{"compound": "LiNaCO3", "space_group": "P-62m", "method": "DFT-HSE06", "theoretical least direct gap [eV]": 6.32}
{"compound": "WNbCsO6", "space_group": "P41", "method": "BEEF-vdW", "theoretical least direct gap [eV]": 3.26}
{"compound": "Ga2BaSe4", "space_group": "Cccm", "expt.": "density 4.78 g/cm³ (SrAl2Se4 type, directly measured density)", "method": "HSEsol", "theoretical least direct gap [eV]": 2.89, "density [g/cm³]": 4.97, "energy above competing phases [meV/atom]": -40}
{"compound": "Bi2Ba2K3H", "space_group": "I-4m2", "method": "DFT-HSE06", "theoretical least direct gap [eV]": 0.92}
{"compound": "SrLiF3", "space_group": "Pm-3m", "method": "DFT-HSE06", "theoretical least direct gap [eV]": 9.57}
{"compound": "Ti2LaNaO6", "space_group": "R32", "method": "DFT-r2SCAN", "theoretical least direct gap [eV]": 2.58}
{"compound": "AgCsS", "space_group": "Cmcm", "method": "DFT-HSE06", "theoretical least direct gap [eV]": 3.27}
{"compound": "Li2ZrC3N6", "space_group": "R-3c", "method": "DFT-HSE06", "theoretical least direct gap [eV]": 3.45}
{"compound": "Ga2InRb", "space_group": "Imm2", "method": "DFT-HSE06", "theoretical least direct gap [eV]": 0.74}
{"compound": "SrLi4As2", "space_group": "R-3m", "method": "DFT-HSE06", "theoretical least direct gap [eV]": 2.12, "density [g/cm³]": 3.30, "energy above competing phases [meV/atom]": -13}
{"compound": "Nb2MnSr3O9", "space_group": "P321", "method": "r2SCAN+U", "theoretical least direct gap [eV]": 1.98}
{"compound": "Na3Mg2C2N13", "space_group": "C2/m", "method": "r2SCAN+rVV10", "theoretical least direct gap [eV]": 3.47}